First-principles data

Calculations on a defect pair of an yttrium substitutional on aluminum and a vacancy on the aluminum sublattice in corundum (alumina) with DFT-r2SCAN (remark: the host may rearrange around Y_Al–v_Al(+3); Y_Al–v_Al(+2) can rearrange into a lower defect; the host may rearrange around Y_Al–v_Al(+2); Y_Al–v_Al can rearrange into a lower defect) yield a charge-state transition level (+3/+2) referenced to the VBM of -0.56 eV.
Calculations on a vacancy on the indium sublattice in MgZrIrIn (F-43m) with DD-RSH-CAM yield an acceptor ionization energy (0/-1) of 0.00 eV, a charge-state transition level (0/-1) under the CBM of 0.91 eV, a charge-state transition level (-1/-2) referenced to the VBM of 0.03 eV, a charge-state transition level (-1/-2) under the CBM of 0.88 eV, a charge-state transition level (-2/-3) referenced to the VBM of 0.07 eV and a charge-state transition level (-2/-3) under the CBM of 0.84 eV.
With r²SCAN+rVV10 with HSE06 band edges, we obtain for an indium substitutional on cadmium in HgCd2SeS2 (Cmc2_1) a charge-state transition level (+1/0) referenced to the VBM of 1.38 eV and a donor ionization energy (+1/0) of 0.01 eV.
Calculations on a tin substitutional on indium in CuInSiS4 (I-4) with DFT-HSE06 yield a charge-state transition level (+1/0) referenced to the VBM of 1.69 eV, a donor ionization energy (+1/0) of 1.03 eV, an acceptor ionization energy (0/-1) of 1.88 eV and a charge-state transition level (0/-1) under the CBM of 0.83 eV.